DFT results

Calculations on the rubidium silver germanide Rb3AgGe4 [Pmmn, No. 59] with r2SCAN shifted to the HSE06 gap yield a static index of refraction (electronic only) of 2.84, a high-frequency dielectric constant of 8.06, a n at 589 nm of 3.62, a Δn (long-wavelength limit) of 0.529, a birefringence Δn at 589 nm of 1.004 and a direct absorption onset at α = 1 μm⁻¹ of 1.84 eV. Calculations on the Co-Ni-Al compound Co4NiAl3 [P4mm, No. 99] with r2SCAN+SOC yield a net spin moment of 0.67 Bohr magnetons per atom. With r2SCAN+rVV10, we obtain for Hg3GeS2F6 [P-3m1, No. 164] a NN Ge–F separation of 1.80 Å and a NN Hg–S separation of 2.36 Å. With r2SCAN, we obtain for the Sc-Ru-Al compound Sc6Ru5Al [Immm, No. 71] an intraband plasma frequency of 3.96 eV, a root-mean-square Fermi velocity of 5.21 ×10⁵ m/s, a product of resistivity and mean free path of 17.3 ×10⁻¹⁶ Ω m², a minimum plasma frequency of 3.56 eV, a maximum plasma energy ħω_p of 4.54 eV and a product of bulk resistivity and mean free path (ρ0λ) along the optimal axis of 13.9 ×10⁻¹⁶ Ω m².